First-principles data

Compound, Symmetry, System, Functional, Remark, Result
hexagonal Hf6MnP2, P-62m, -, r²SCAN, -, DOS at E_F 0.51 per eV per atom
MoPt, Pmma, -, r²SCAN, -, electric field gradient V_zz at Mo -5.30 ×10²¹ V/m²; (V_xx − V_yy)/V_zz at the Mo site 0.19; size of the Mo NMR quadrupolar coupling C_Q 2.82 MHz; highest Mo NQR frequency 0.840 MHz
tetragonal CoGaCrO4, P4_122, -, r²SCAN+U shifted to the HSE06 gap, -, ordinary refractive index at 589 nm 2.10; index of refraction along c at a wavelength of 589 nm 2.13
tetragonal CoPt6Ga, P4/mmm, -, r²SCAN, -, average Co Bader charge 0.82 e; average Pt Bader charge -0.30 e; average Ga Bader charge 0.99 e
monoclinic Ba2Fe2Ti4O13, C2/m, temp. 300 K, r²SCAN+U, -, ω at 50% κ_ph accumulation (100 nm grains) 93 1/cm; ω at 90% κ_ph accumulation (100 nm grains) 332 1/cm
tetragonal Sc2SiSe, P4/mmm, -, r²SCAN, -, electron occupation of the 3d subshell per scandium atom 1.9; normalized first moment of the occupied Sc 3d projected density of states about E_F -2.49 eV; electron occupation of the 3p subshell per silicon atom 3.3; normalized first moment of the occupied Si 3p projected density of states about E_F -1.66 eV; electron occupation of the 4p subshell per selenium atom 4.7; normalized first moment of the occupied Se 4p projected density of states about E_F -4.57 eV
orthorhombic Sb2Se3, -, H in an interstitial position, r²SCAN+rVV10 with HSE06 band edges, "further charges may be stable; The perfect crystal gains by a distortion that a defect or a carrier set off in another calculation, so it is probably unstable at 0 K, and these numbers are for the undistorted form", transition level (+/−) above E_v 0.78 eV; transition level (+/−) below E_c 0.11 eV
hexagonal Ti4CuAlN2, P-6m2, -, r²SCAN, -, formation energy -1.1 eV per atom
tetragonal Mg3AgAu2, P4/mmm, -, r²SCAN, -, imaginary part of the interband dielectric function at 3 eV 2.8; imaginary part of the interband dielectric function at 5 eV 3.0
orthorhombic Cd4Te3S, Pmm2, "In substitutional on Cd, at (0, 0, 0) on Wyckoff site 1a, growth optimized to form this defect", r²SCAN+rVV10 with HSE06 band edges, -, E_form at the VBM (q = +1) -0.85 eV; E_form at the VBM (q = 0) 0.48 eV
trigonal CsTlPbBr6, P312, -, r²SCAN+rVV10, -, electric field gradient V_zz at Pb 2.71 ×10²¹ V/m²; (V_xx − V_yy)/V_zz at the Pb site 0.00; electric field gradient V_zz at Br 25.2 ×10²¹ V/m²; (V_xx − V_yy)/V_zz at the Br site 0.63; size of the Br NMR quadrupolar coupling C_Q 188 MHz; highest Br NQR frequency 100 MHz
orthorhombic ZrGeO4, Cmmm, -, SevenNet-l3i5 (machine-learned potential), -, wavenumber of the lowest-lying optical phonon at the Brillouin zone centre (negative if imaginary) 139.4 1/cm
trigonal SrZrP2O8, P-3, -, HISS+SOC, -, bulk modulus 76 GPa
orthorhombic RaCeO3, Imma, -, r²SCAN, -, ΔE_hull 0.0 meV atom⁻¹; cohesion energy 6.16 eV per atom; ρ_calc 7.75 g cm⁻³; E_form (SOC) -3.372 eV per atom
MnFeF5·2H2O, Imma, -, r²SCAN+U, -, C11 140 GPa; C12 53.6 GPa; C13 36.9 GPa; C22 86.4 GPa; C23 35.6 GPa; C33 67.0 GPa
trigonal Tl3V5O14, P31m, electrons as charge carriers, HSE06 with spin–orbit coupling, -, 600 K Seebeck coefficient when doped to 1e+18 carriers per cubic centimeter -750 uV/K; 600 K Seebeck coefficient when doped to 1e+19 carriers per cubic centimeter -552 uV/K; 600 K Seebeck coefficient when doped to 1e+20 carriers per cubic centimeter -354 uV/K; 600 K Seebeck coefficient when doped to 1e+21 carriers per cubic centimeter -157 uV/K